First-principles data

We ran r2SCAN meta-GGA on an YScAuAg(110) slab in P4mm, tetragonal (4.9 Å thick film) and found that its electronic density of states near the Fermi level (within about 0.2 eV) is 0.808 states/eV per atom.